According to PET-OMat-S (machine-learned potential), OsCuO3 (space group R-3) (remark: doubtful: it relaxed to a cell whose proportions differ from the given one's by over 8%) has a volume of the conventional unit cell (hexagonal axes) of 327.8 Å³ and a number of formula units Z of 6.